DFT results

Calculations on LaAgZn3 (Cmcm, no. 63) with r2SCAN yield a spectral reflectance R(λ) at 450 nm of 56 %, a spectral reflectance R(λ) at 550 nm of 61 %, a spectral reflectance R(λ) at 633 nm of 58 % and a spectral reflectance R(λ) at 650 nm of 60 %.
Calculations on Y5Hf3N8 (R-3m) with r2SCAN yield a width of the photon-energy range with hyperbolic dispersion of 0.00 eV and an avg. Im ε_inter for λ from 800 to 2500 nm of 2.0.
Calculations on SrMgF4 (Cmc2_1, no. 36) with HSE06 yield a computed energy band gap of 9.12 eV.
With AMSET without the carriers' screening of phonons (r2SCAN's bands fitted to HSE06's, with spin-orbit coupling), we obtain for Ag7Te2Br3 (Cmc21) a ratio of POP to total scattering rate for holes in the pristine crystal at T = 900 K of 90 %, an AMSET p-type PF_best/PF_worst at 900 K and the optimal doping for the best axis of 18.9, a p-type PF_max (AMSET, best axis, 900 K) of 5.6 μW/(cm K²), an AMSET-predicted p-type electrical conductivity at a carrier density of 10¹⁹ cm⁻³ and T = 900 K of 2 S/cm and a hole mobility at p = 10¹⁹ cm⁻³ and 900 K (AMSET) of 1 cm²/Vs.
With rVV10, we obtain for CH3F (P2_1/c, no. 14) (under an applied pressure of 2 GPa) (remark: doubtful: the cells may differ in a second way, such as a distortion that only some of them made, so their differences needn't come from the stated change) an effective mass of electrons of 1.04 m_0.
Calculations on Ba2Bi2O2Te3 (C2/m) with r2SCAN shifted to the HSE06 gap with spin–orbit coupling yield a refractive index at 589 nm at 5° to the c axis of 2.73, a n (E ∥ b, λ = 589 nm) of 4.32 and a principal refractive index at 589 nm (axis close to the bc-plane normal) of 5.84.
With r2SCAN+rVV10, we obtain for La4Bi2SbN2 (C2/m, no. 12) a volume of 28.8 A^3/atom.
Calculations on Bi3O4Cl (C2/c) with HSEsol yield a computed energy band gap of 3.58 eV. In the lab, Bi3O4Cl (C2/c) shows an optical gap of 2.79 eV (powder, indirect).